DFT results

[r²SCAN] In₂Sc₂YN₅ (C2/c, no. 15): cell volume (40 atoms) = 504.7 Å³, volume per atom = 12.62 Å³
[r²SCAN+rVV10] YCl₃ (Pnma, no. 62): cell volume = 371.5 Å³, number of formula units Z = 4, volume per atom = 23.22 Å³
[PBEsol] chalcopyrite GaLiSe₂: cell volume = 368.1 Å³, number of atoms in the cell = 16
[PBE] Al₂GaN₃ (Cm, no. 8): cell volume = 264.1 Å³, number of formula units Z = 4
[r²SCAN] Li₂CoMnV₂B₄O₁₂ (P2, no. 3): cell volume (22 atoms) = 200.4 Å³
[PBEsol] CuNiMo (I4mm, no. 107): cell volume (Z = 2) = 73.80 Å³
[LDA] Ti2CN4 (P-3m1): cell volume = 70.48 Å³, number of atoms in the cell = 7, volume per atom = 10.07 Å³
[r²SCAN] ZrGeO4 (P-421m): cell volume (Z = 2) = 132.8 Å³
[r²SCAN+rVV10] SnPbO₃ (C2/m, no. 12): cell volume = 295.7 Å³, number of formula units Z = 4
[LDA] Au2Cu (I4/mmm): cell volume = 89.74 Å³, number of formula units Z = 2
[r²SCAN] Zn₂CdMg₃O₆ (P3m1, no. 156): cell volume = 150.0 Å³, number of formula units Z = 1
[MACE-MPA-0 (machine-learned potential)] WB4 (Immm): cell volume = 86.43 Å³, number of atoms in the cell = 10
[r²SCAN+D4] C₁₂N₈S₂ (Pnnm, no. 58): cell volume (44 atoms) = 627.0 Å³, volume per atom = 14.25 Å³
[r²SCAN] TaGa₂Zn₄SbN₈ (Pm, no. 6): cell volume (Z = 1) = 197.9 Å³
[LDA] defect chalcopyrite Ga₂CdS₄: cell volume (Z = 2) = 298.3 Å³
[SCAN+rVV10] double perovskite YBa₂SbO₆: cell volume = 593.9 Å³, number of formula units Z = 4
[r²SCAN] SnCdCu₂Se₃S (Cm, no. 8): cell volume = 378.6 Å³, number of atoms in the cell = 16
[r²SCAN] SnCuY₃S₇ (P6₃, no. 173): cell volume = 513.9 Å³, number of formula units Z = 2, volume per atom = 21.41 Å³
[HSE06] perite BiPbO₂Cl: cell volume = 397.4 Å³, number of formula units Z = 4
[HSE06] cubic Na₃PSe₄ (I4̄3m, no. 217): cell volume = 393.1 Å³, number of formula units Z = 2
[rVV10] Ta₄Zr₄Se₃S (I4mm, no. 107): cell volume (24 atoms) = 490.2 Å³
[SevenNet-l3i5 (machine-learned potential)] Ge4STe3 (Pm): cell volume = 217.0 Å³, number of formula units Z = 1
[r²SCAN] Nb₃Ba₅O₁₃ (P3̄, no. 147): cell volume = 790.9 Å³, number of atoms in the cell = 42
[HSE06] HgSn4S5 (R-3m): cell volume (hexagonal axes) = 712.9 Å³, number of formula units Z = 3